[r2SCAN meta-GGA] intermetallic Ta4Nb3Mn [P4/mmm, No. 123]: electrons per atom (filled shells, Ta 5d) = 4.0, band centre from the Fermi level (filled shells, Ta 5d) = -1.89 eV, electrons per atom (filled shells, Nb 4d) = 4.3, band centre from the Fermi level (filled shells, Nb 4d) = -1.78 eV, electrons per atom (filled shells, Mn 3d) = 5.9, band centre from the Fermi level (filled shells, Mn 3d) = -1.59 eV
[r2SCAN meta-GGA] GdNi12B6 (gadolinium nickel boride) [Cmc21, No. 36]: electrons per atom (filled shells, B 2p) = 2.7, band centre from the Fermi level (filled shells, B 2p) = -4.61 eV
[r2SCAN meta-GGA] intermetallic Sc4Ni2IrCu [R-3m, No. 166]: electrons per atom (filled shells, Sc 3d) = 1.9, band centre from the Fermi level (filled shells, Sc 3d) = -2.31 eV, electrons per atom (filled shells, Ni 3d) = 8.9, band centre from the Fermi level (filled shells, Ni 3d) = -1.96 eV, electrons per atom (filled shells, Ir 5d) = 8.1, band centre from the Fermi level (filled shells, Ir 5d) = -3.11 eV
[r2SCAN meta-GGA] SrB4O6F2 [P-1, No. 2]: electrons per atom (filled shells, B 2p) = 1.0, band centre from the valence band top (filled shells, B 2p) = -4.96 eV, electrons per atom (filled shells, O 2p) = 4.9, band centre from the valence band top (filled shells, O 2p) = -2.81 eV, electrons per atom (filled shells, F 2p) = 5.6, band centre from the valence band top (filled shells, F 2p) = -3.39 eV
[r2SCAN meta-GGA] Ni2CuAuN (nickel copper gold nitride) [P4/mmm, No. 123]: electrons per atom (filled shells, N 2p) = 4.4, band centre from the Fermi level (filled shells, N 2p) = -6.18 eV
[r²SCAN+U+rVV10] Cu2RhBr6 [C2/m]: electrons per atom (filled shells, Cu 3d) = 9.7, band centre from the Fermi level (filled shells, Cu 3d) = -2.82 eV, electrons per atom (filled shells, Rh 4d) = 7.8, band centre from the Fermi level (filled shells, Rh 4d) = -2.99 eV, electrons per atom (filled shells, Br 4p) = 5.3, band centre from the Fermi level (filled shells, Br 4p) = -3.38 eV
[r2SCAN meta-GGA] Hf2ZnGa [P4/mmm]: electrons per atom (filled shells, Ga 4p) = 2.6, band centre from the Fermi level (filled shells, Ga 4p) = -2.96 eV
[r2SCAN meta-GGA] intermetallic Tm6Co2Ga [Immm, No. 71]: electrons per atom (filled shells, Tm 5d) = 2.1, band centre from the Fermi level (filled shells, Tm 5d) = -1.61 eV, electrons per atom (filled shells, Co 3d) = 8.0, band centre from the Fermi level (filled shells, Co 3d) = -1.63 eV, electrons per atom (filled shells, Ga 4s) = 1.2, band centre from the Fermi level (filled shells, Ga 4s) = -6.30 eV
[r²SCAN+rVV10] La[B(OH)4](SO4)·H2O [P-1]: electrons per atom (filled shells, La 5d) = 1.1, band centre from the valence band top (filled shells, La 5d) = -3.29 eV, electrons per atom (filled shells, La 4f) = 0.2, band centre from the valence band top (filled shells, La 4f) = -2.20 eV, electrons per atom (filled shells, H 1s) = 0.4, band centre from the valence band top (filled shells, H 1s) = -6.23 eV
[r2SCAN meta-GGA] CaBiVO5 (calcium bismuth vanadium oxide) [Pbca, No. 61]: electrons per atom (filled shells, Bi 6s) = 1.7, band centre from the valence band top (filled shells, Bi 6s) = -7.59 eV, electrons per atom (filled shells, Bi 6p) = 1.4, band centre from the valence band top (filled shells, Bi 6p) = -3.02 eV, electrons per atom (filled shells, V 3d) = 2.9, band centre from the valence band top (filled shells, V 3d) = -3.02 eV
[r2SCAN meta-GGA] intermetallic Y2PdAu [P4/mmm, No. 123]: electrons per atom (filled shells, Y 4d) = 2.0, band centre from the Fermi level (filled shells, Y 4d) = -2.46 eV, electrons per atom (filled shells, Pd 4d) = 9.3, band centre from the Fermi level (filled shells, Pd 4d) = -3.21 eV, electrons per atom (filled shells, Au 5d) = 9.6, band centre from the Fermi level (filled shells, Au 5d) = -5.21 eV
[r2SCAN meta-GGA] NiIr4In5 [P4/mmm]: electrons per atom (filled shells, In 5p) = 2.1, band centre from the Fermi level (filled shells, In 5p) = -4.56 eV
[r2SCAN meta-GGA] intermetallic Sc2Rh4Ga3 [C2/m, No. 12]: electrons per atom (filled shells, Sc 3d) = 1.8, band centre from the Fermi level (filled shells, Sc 3d) = -2.73 eV, electrons per atom (filled shells, Rh 4d) = 8.4, band centre from the Fermi level (filled shells, Rh 4d) = -2.68 eV, electrons per atom (filled shells, Ga 4s) = 1.1, band centre from the Fermi level (filled shells, Ga 4s) = -7.11 eV
[r2SCAN meta-GGA] AcZnSnH (actinium zinc tin hydride) [P3m1, No. 156]: electrons per atom (filled shells, Sn 5s) = 1.4, band centre from the valence band top (filled shells, Sn 5s) = -7.61 eV, electrons per atom (filled shells, Sn 5p) = 3.4, band centre from the valence band top (filled shells, Sn 5p) = -2.19 eV, electrons per atom (filled shells, H 1s) = 1.2, band centre from the valence band top (filled shells, H 1s) = -4.85 eV
[r2SCAN meta-GGA] Ce3ONS2 [C2/m, No. 12]: electrons per atom (filled shells, Ce 5d) = 1.4, band centre from the Fermi level (filled shells, Ce 5d) = -4.17 eV, electrons per atom (filled shells, Ce 4f) = 1.2, band centre from the Fermi level (filled shells, Ce 4f) = -0.67 eV, electrons per atom (filled shells, O 2p) = 4.7, band centre from the Fermi level (filled shells, O 2p) = -4.89 eV
[r2SCAN meta-GGA] Ba2Au6ZnSi (barium gold zinc silicide) [Fm-3m, No. 225]: electrons per atom (filled shells, Si 3p) = 3.4, band centre from the Fermi level (filled shells, Si 3p) = -4.07 eV
[r²SCAN+U] CoFeAlO4 (cobalt iron aluminum oxide) [P41, No. 76]: electrons per atom (filled shells, O 2p) = 5.2, band centre from the valence band top (filled shells, O 2p) = -3.54 eV
[r²SCAN+rVV10] C8H8Ag2N4O5S [P-1, No. 2]: electrons per atom (filled shells, N 2p) = 3.0, band centre from the valence band top (filled shells, N 2p) = -5.15 eV, electrons per atom (filled shells, H 1s) = 0.6, band centre from the valence band top (filled shells, H 1s) = -6.92 eV, electrons per atom (filled shells, S 3p) = 1.2, band centre from the valence band top (filled shells, S 3p) = -6.59 eV
[r²SCAN+rVV10] PaHf2Se6 [C2/m]: electrons per atom (filled shells, Pa 6d) = 2.6, electrons per atom (filled shells, Pa 5f) = 1.7, band centre from the Fermi level (filled shells, Pa 5f) = -1.69 eV, electrons per atom (filled shells, Hf 5d) = 2.6, electrons per atom (filled shells, Se 4p) = 4.4, band centre from the Fermi level (filled shells, Se 4p) = -3.49 eV
[r²SCAN+rVV10] C4H8N2O5 [P21/c, No. 14]: electrons per atom (filled shells, C 2p) = 2.2, band centre from the valence band top (filled shells, C 2p) = -5.61 eV, electrons per atom (filled shells, H 1s) = 0.5, band centre from the valence band top (filled shells, H 1s) = -6.13 eV, electrons per atom (filled shells, O 2p) = 4.8, band centre from the valence band top (filled shells, O 2p) = -2.87 eV
[r²SCAN+rVV10] K6SbO5Br [F-43m, No. 216]: electrons per atom (filled shells, O 2p) = 5.2, band centre from the valence band top (filled shells, O 2p) = -2.40 eV, electrons per atom (filled shells, Br 4p) = 5.7, band centre from the valence band top (filled shells, Br 4p) = -2.86 eV
[r²SCAN+rVV10] OsOCl3 [P42/mnm, No. 136]: electrons per atom (filled shells, Os 5d) = 5.7, band centre from the valence band top (filled shells, Os 5d) = -4.26 eV, electrons per atom (filled shells, O 2p) = 4.7, band centre from the valence band top (filled shells, O 2p) = -4.85 eV, electrons per atom (filled shells, Cl 3p) = 5.2, band centre from the valence band top (filled shells, Cl 3p) = -3.11 eV
[r2SCAN meta-GGA] intermetallic La2Co3Sn [R-3m, No. 166]: electrons per atom (filled shells, Sn 5s) = 1.3, band centre from the Fermi level (filled shells, Sn 5s) = -7.82 eV, electrons per atom (filled shells, Sn 5p) = 3.0, band centre from the Fermi level (filled shells, Sn 5p) = -2.75 eV
[r2SCAN meta-GGA] Ba2Cu6GaSi [R-3m]: electrons per atom (filled shells, Ga 4p) = 3.2, band centre from the Fermi level (filled shells, Ga 4p) = -2.27 eV, electrons per atom (filled shells, Si 3p) = 3.8, band centre from the Fermi level (filled shells, Si 3p) = -3.38 eV
[r2SCAN meta-GGA] Li4ZrNbTe2O12 [P1, No. 1]: electrons per atom (filled shells, Te 5p) = 1.3, band centre from the Fermi level (filled shells, Te 5p) = -8.00 eV, electrons per atom (filled shells, O 2p) = 4.9, band centre from the Fermi level (filled shells, O 2p) = -4.88 eV
[r2SCAN meta-GGA] Y5AgSn3 [P63/mcm]: electrons per atom (filled shells, Sn 5p) = 3.2, band centre from the Fermi level (filled shells, Sn 5p) = -2.12 eV
[r2SCAN meta-GGA] YVSi (yttrium vanadium silicide) [P4/nmm, No. 129]: electrons per atom (filled shells, Y 4d) = 2.2, band centre from the Fermi level (filled shells, Y 4d) = -1.80 eV, electrons per atom (filled shells, V 3d) = 3.9, band centre from the Fermi level (filled shells, V 3d) = -1.33 eV, electrons per atom (filled shells, Si 3p) = 3.2, band centre from the Fermi level (filled shells, Si 3p) = -2.51 eV
[r2SCAN meta-GGA] LaCoAs2 (lanthanum cobalt arsenide) [Cmmm, No. 65]: electrons per atom (filled shells, La 5d) = 2.1, electrons per atom (filled shells, La 4f) = 0.2, band centre from the Fermi level (filled shells, La 4f) = -1.80 eV, electrons per atom (filled shells, Co 3d) = 7.9, band centre from the Fermi level (filled shells, Co 3d) = -1.97 eV, electrons per atom (filled shells, As 4s) = 1.6
[r²SCAN+rVV10] C10H8Br2CdCl2N2 [P21/c, No. 14]: electrons per atom (filled shells, C 2p) = 2.8, band centre from the valence band top (filled shells, C 2p) = -4.67 eV, electrons per atom (filled shells, Br 4p) = 5.0, band centre from the valence band top (filled shells, Br 4p) = -1.86 eV, electrons per atom (filled shells, Cl 3p) = 5.7, band centre from the valence band top (filled shells, Cl 3p) = -1.06 eV
[r2SCAN meta-GGA] SrCe2PN5 [I4/mcm]: electrons per atom (filled shells, N 2p) = 4.1, band centre from the valence band top (filled shells, N 2p) = -2.69 eV
[r²SCAN+rVV10] Cs2Pa2USe6 [C2/m]: electrons per atom (filled shells, U 5f) = 3.1, band centre from the Fermi level (filled shells, U 5f) = -0.79 eV, electrons per atom (filled shells, Se 4p) = 4.6, band centre from the Fermi level (filled shells, Se 4p) = -3.65 eV
[r2SCAN meta-GGA] intermetallic La2Ni2Ga3Sn [Cmmm, No. 65]: electrons per atom (filled shells, Ga 4s) = 1.1, band centre from the Fermi level (filled shells, Ga 4s) = -6.30 eV, electrons per atom (filled shells, Ga 4p) = 2.2, band centre from the Fermi level (filled shells, Ga 4p) = -2.32 eV, electrons per atom (filled shells, Sn 5s) = 1.3, band centre from the Fermi level (filled shells, Sn 5s) = -7.93 eV